Q: What does r2SCAN, with faces that a learned potential relaxed and DFT didn't give for monoclinic ZnNaKP$_2$O$_7$ (P2$_1$/c, monoclinic)?
A: The formation energy of a 5 nm nanoparticle from MLIP-relaxed slabs (no DFT relaxation) is -2.292 eV/atom.

Q: What does r2SCAN+U, with faces that a learned potential relaxed and DFT didn't give for monoclinic Cu$_3$Y$_2$O$_6$ (C2/m, monoclinic)?
A: The formation energy of a 5 nm nanoparticle from MLIP-relaxed slabs (no DFT relaxation) is -2.050 eV/atom.